First-principles data

Ta₂Ni₅Pd₅ [Pmmm]
functional: r²SCAN
average volume per atom: 13.5 Å^3/atom